Simulation summary

PbPtMg [#216] by DFT-r2SCAN → total spin moment per formula unit 0.00 μB
TaTi7Cu6La2O24 [#148] by DFT-r2SCAN (remark: the magnetic order is undecided) → total spin moment per formula unit 3.00 μB
Cu2Ni4Co [#12] by DFT-r2SCAN (remark: another spin order may be lower) → total spin moment per formula unit 4.36 μB
ZnBe2P2 [#115] by DFT-r2SCAN → total spin moment per formula unit 0.00 μB
GaCuMn [#194] by r2SCAN+rVV10 → total spin moment per formula unit 0.00 μB
Y2TiAl [Pmma] by DFT-r2SCAN → total spin moment per formula unit 0.00 μB
Ba2GdInSe5 [Cmc21] by vdW-DF-cx (remark: in its own antiferromagnetic order) → total spin moment per formula unit 0.00 μB
Li2Cd2Sn [P4/mbm] by DFT-PBEsol → total spin moment per formula unit 0.00 μB
Nb6MnTi2O21 [#8] by DFT-r2SCAN (remark: another spin order may be lower) → total spin moment per formula unit 3.0 μB
Sr2RhO4 [I4/mmm] by DFT-r2SCAN → total spin moment per formula unit 1.10 μB
Ga3Pr4Ge [#25] by DFT-r2SCAN (remark: 4f moments left out; the magnetic order is undecided) → total spin moment per formula unit 1.0 μB
Ca4O3 [#166] by DFT-r2SCAN → total spin moment per formula unit 0.00 μB